monoclinic BaCaV₂O₇ (C2) was studied in DFT-PBEsol, where its cell volume (Z = 2) equals 352.3 Å³. PbTiAlSnO6 (Pm) was studied in OFR2, where its cell volume equals 122.8 Å³, its number of formula units Z equals 1 and its volume per atom equals 12.28 Å³. Within MACE-MPA-0 (machine-learned potential), tetragonal Cu₂FeGaSe₄ (I4̄2m) is found to have a cell volume of 354.4 Å³ and a number of formula units Z of 2. Mg4MnTa3N8 (R-3m) was studied in DFT-r2SCAN, where its cell volume (hexagonal axes, 48 atoms) equals 498.7 Å³. trigonal SnSi₂Ge₃ (P3m1) was studied in DFT-PBE, where its cell volume (6 atoms) equals 148.1 Å³. Within PET-MAD-S 1.6 (machine-learned potential), InSc3N4 (Pmm2) is found to have a cell volume of 109.4 Å³ and a number of atoms in the cell of 8. rhombohedral RbO₃Cl (R3m) was studied in SevenNet-l3i5+D3(BJ) (machine-learned potential), where its cell volume (hexagonal axes) equals 267.4 Å³ and its number of formula units Z equals 3. TiMoGe2Si2 (F222) was studied in DFT-PBEsol, where its cell volume equals 343.6 Å³ and its number of formula units Z equals 4. MgGeP2 (I-42d) was studied in DFT-r2SCAN, where its cell volume (Z = 4) equals 352.5 Å³. Nb2Se (P4/nmm) was studied in vdW-DF-cx, where its cell volume (6 atoms) equals 111.1 Å³. Within Stillinger-Weber (force field), triclinic Cd₃Hg₅Zn₂Te₁₀ (P1) is found to have a cell volume (20 atoms) of 652.8 Å³ and a volume per atom of 32.64 Å³. hexagonal HfCo₃B₂ (P6/mmm) was studied in DFT-PBE, where its cell volume (6 atoms) equals 61.50 Å³. Within AM05, TiOF2 (C2/c) is found to have a cell volume of 204.8 Å³ and a number of atoms in the cell of 16. Within r²SCAN+U, trigonal nickel perrhenate (P3̄m1) is found to have a cell volume (Z = 1) of 175.7 Å³ and a volume per atom of 15.97 Å³. monoclinic Ga₂ScAsS₃ (Cm) was studied in DFT-PBEsol, where its cell volume equals 337.6 Å³ and its number of formula units Z equals 2. monoclinic K₃GdAs₂S₈ (C2/c) was studied in PBE+U, where its cell volume equals 1646 Å³ and its number of formula units Z equals 4.